Simulation summary

NiCuAl2 [R3m] by PET-OMat-S (machine-learned potential) → conventional cell volume (hexagonal axes, Z = 3) 160.4 Å³
Cu₃Mg₂As [R3̄m] by r²SCAN-L → volume of the conventional unit cell (hexagonal axes, Z = 3) 269.3 Å³
scheelite-type MoCaO₄ by LDA → unit cell volume 293.1 Å³, number of atoms in the cell 24
In₂S₂Te [C2] by GGA-PBE → volume of the unit cell (20 atoms) 524.6 Å³
ZnInZr₆ [Pm3̄] by GGA-PBEsol → cell volume (Z = 1) 166.2 Å³, volume per atom 20.77 Å³
La2Pt2SbAs [C2/m] by r²SCAN+SOC → cell volume V (24 atoms) 576.2 Å³, volume per atom 24.01 Å³
Ga₂Li₂S₃Se [C2] by GGA-PBEsol → cell volume V 327.7 Å³, number of formula units Z 2
CuCo₃Ge₄ [R3] by r²SCAN → volume of the unit cell (hexagonal axes, Z = 3) 300.2 Å³, volume per atom 12.51 Å³